DFT-r2SCAN gives Rb₂PaSi₃O₉ in P6₃/m a Pa spin moment magnitude (with SOC) of 0.75 μ_B. r2SCAN+rVV10 predicts that defect chalcopyrite HgGa₂Te₄ (calculated at 600 K) has a frequency below which phonons contribute 50% of κ_L in 100 nm grains of 26 cm⁻¹ and a frequency below which phonons contribute 90% of κ_L in 100 nm grains of 65 cm⁻¹. DFT-r2SCAN gives Sr2AgSi3 in Fmmm an unscreened Drude plasma frequency ħω_p of 1.55 eV, a minimum Drude plasma frequency over polarization directions of 1.23 eV, an energy of the lowest-lying plasmon of 12.73 eV, an absorptance averaged over the solar spectrum in the opaque limit of 60 %, a visible transmittance T_vis at a film thickness of 10 nm of 31 % and an energy width ΔE of the hyperbolic window of 0.00 eV. r2SCAN with the gap of HSE06, with independent particles predicts that Tl₈YBi₇O₁₆ in P2 has an optical constant k of the film at 633 nm of 0.00 and a thin-film refractive index (n) at λ = 633 nm of 2.44.